Simulation summary

Task: estimate the r2SCAN result for orthorhombic Mg2SnGeO6 [Amm2] (2 + 2 superlattice).
Answer: average distance between Sn and its 6 nearest neighbours 2.063 Å